{"compound": "lithium germanide (Li4Ge3)", "space_group": "C2/m, #12", "method": "derived from ABINIT (r²SCAN) and from the RPA on the volume (on r²SCAN's orbitals)", "relative contraction on going to the RPA [%]": 2.9}